First-principles data

[optB88-vdW] Mo-Rh compound MoRh (#10) (remark: doubtful: it includes the strain energy of another functional's geometry): E_form = -0.2 eV atom⁻¹